Q: What does DFT-PBE give for Li3MnAs2 in Ibam, no. 72?
A: The volume is 17.8 Å³/atom.